Computed values

compound, space group, system, method, remark, result
TlTaF6, R-3, -, DFT (PBEsol), -, "lowest q = 0 optical phonon frequency ν_opt (minus sign if imaginary) 10.23 cm⁻¹; mean electronic dielectric constant ε∞ 1.973; n_avg (long-wavelength limit, mean over directions) 1.405; extraordinary minus ordinary refractive index 0.000"
Ca2CrTaO6, P21/c, -, r2SCAN+U, -, average Bader volume of Ca 11.3 Å3; average Bader volume of Cr 7.6 Å3; average Bader volume of Ta 8.8 Å3; average Bader volume of O 12.6 Å3
Ca3InO, Pm-3m, -, DFT (r2SCAN), "metallic, and in good metals electrons carry most of the heat", electron thermal conductivity ke at 300 K (WF law) 20 W/m·K; B/G 1.78; P-wave velocity VP 5.11 km/s; shear sound velocity 2.89 km/s; vm 3.22 km/s; θ_Debye 337 K; lower limit of lattice thermal conductivity 0.75 W/m·K
monoclinic Co₂Ni₅Cu₂, No. 12, -, DFT (r2SCAN), -, nearest-neighbour spacing d(Co–Co) 2.42 Å; nearest-neighbour spacing d(Ni–Ni) 2.42 Å; distance between the nearest cobalt and nickel atoms 2.44 Å; nearest-neighbour spacing d(Cu–Cu) 2.47 Å
hexagonal Mg₃IrIn₃, No. 194, -, DFT (r2SCAN), -, width of the photon-energy range with hyperbolic dispersion 0.00 eV; average interband dielectric loss factor ε″ over the 800–2500 nm band 43
tetragonal Ti₃₃Ge₂Si₁₃, No. 97, "neutral Ti-site vacancy (V_Ti), Ti-rich", DFT (r2SCAN), -, formation energy E_f 0.13 eV
rorisite (calcium chloride fluoride), No. 129, "(113) facet, terminated by Cl over Ca, from the bulk band edges", hybrid DFT (HSE06), -, VBM depth below vacuum 7.99 eV
rhombohedral Pb₈SSe₃Te₄, No. 166, "neutral H at an interstitial site (Hᵢ), 32-atom cell, from the pure elements", DFT (r2SCAN), -, formation energy E_f 1.32 eV
tetragonal Cr₂AlB₂, No. 127, -, DFT (r2SCAN), -, reflectance at 450 nm 50 %; reflectance at 550 nm 60 %; reflectance at 633 nm 58 %; reflectance at 650 nm 57 %
Rb2Na4Co2O5, P42/mnm, -, r2SCAN+U, -, electron DOS effective mass 0.64 mₑ; effective density of states in the conduction band at 300 K 1.3e+19 per cm³; spacing of the two lowest conduction bands in the spin channel of the CBM 0.44 eV; mh* (DOS) 27 mₑ; VB effective density of states at 300 K 3.5e+21 per cm³; VB1–VB2 splitting in the spin channel of the VBM 0.00 eV
"Si(110)/ZrSi interface, with S segregated at the interface", -, -, r2SCAN with HSE06 band edges, this method failed its lab check, electron injection barrier 0.33 eV; hole injection barrier 0.79 eV
monoclinic SrLaCoMnO₆, No. 8, -, r2SCAN+U, -, E_above_hull 0.0 meV per atom; mass per unit volume 6.32 g/cm^3
monoclinic Hf₂Zr₂Co₄ZnCd, No. 5, -, HISS+SOC, -, volume per atom 16.0 Å³ per atom
orthorhombic dinickel germanide, -, -, DFT (r2SCAN), -, Vzz(Ge) 7.58 ×10²¹ V/m²; Ge-site field-gradient asymmetry parameter 0.24; magnitude of e²qQ/h at the Ge site 35.9 MHz; highest zero-field quadrupole resonance frequency of the Ge nuclei 5.96 MHz
trigonal FeCoSi, No. 156, -, WC, -, total magnetic moment per atom 0.94 μ_B/atom
tetragonal Zn₂SnSe₄, No. 82, "Se-site vacancy (V_Se), in the growth that favours it most", r2SCAN+rVV10 with HSE06 band edges, -, formation energy in the +2 charge state with the Fermi level at the valence band maximum 1.09 eV; formation energy in the +1 charge state with the Fermi level at the valence band maximum 1.25 eV; formation energy in the 0 charge state with the Fermi level at the valence band maximum 1.59 eV; formation energy in the -1 charge state with the Fermi level at the valence band maximum 3.72 eV; formation energy in the -2 charge state with the Fermi level at the valence band maximum 5.79 eV